First-principles data

Co2TaGa (Fm-3m), (110) surface by r²SCAN (remark: on (110), with the saddle 0.39 eV below the gas) => r²SCAN barrier height Eb for dissociative chemisorption of gaseous N2 0.00 eV